First-principles data

r2SCAN gives KNaOsO<sub>4</sub> (I-4, tetragonal) a cell volume V (Z = 2) of 269.4 Å³ and a volume per atom of 19.24 Å³.
PET-MAD-S 1.6 (machine-learned potential) gives MoP (P6<sub>3</sub>/mmc, hexagonal) a conventional cell volume of 115.4 Å³, a number of atoms in the cell of 8 and a volume per atom of 14.42 Å³.
LDA predicts that Y<sub>2</sub>Ga<sub>3</sub>Al<sub>3</sub> (Pmmm, orthorhombic) has a unit cell volume of 144.5 Å³ and a number of formula units Z of 1.
PBEsol predicts that Lu<sub>2</sub>YAlO<sub>6</sub> (R-3, rhombohedral) has a cell volume (hexagonal axes) of 366.3 Å³ and a number of atoms in the cell of 30.